DFT results

Calculations on a Ga_Cu center in cuprite Cu2O (on 1 of 16 sublattice sites) with r2SCAN yield a lattice parameter along the a axis of 4.297 Å and an average nearest-neighbor distance at the 2-coordinate dopant site of 2.189 Å. Calculations on Bi3ScS6 in No. 206 with r2SCAN+rVV10 yield a crystal density of 5.55 g cm⁻³, an energy above the lowest-energy combination of other phases of 53 meV/atom and an atomization energy per atom of 3.85 eV atom⁻¹. With r2SCAN, we obtain for Pd3Sn2Te2 in No. 14 a density of states at the Fermi level of 0.36 per eV per atom. With r2SCAN+rVV10 with HSE06 band edges, we obtain for Bi3O2S3 in No. 139 a p-type doping limit above the VBM of 0.33 eV and an n-type doping limit below the CBM of 0.14 eV. With r2SCAN+rVV10, we obtain for C10H10O5Pb in P-1 a C 2p electron count per atom (filled states) of 2.6, a centre of gravity of the occupied C 2p states with respect to the top of the valence band of -4.80 eV, an O 2p electron count per atom (filled states) of 4.7 and a centre of gravity of the occupied O 2p states with respect to the top of the valence band of -3.44 eV. Calculations on MoF5 in No. 12 with r2SCAN yield a heat of formation of -2.68 eV atom⁻¹. In the lab, it shows a formation enthalpy of -1387.4 kJ/mol (monoclinic, 298 K). With r2SCAN+rVV10, we obtain for P6/mmm LaZn5(10-10) on F-43m AlAs(110) a shortest interatomic distance across the interface of 2.71 Å and a potential step due to the interface dipole of -1.21 eV. Calculations on La2Ni2I in No. 194 with r2SCAN+rVV10 yield a volume per atom of 25.7 Å³/atom.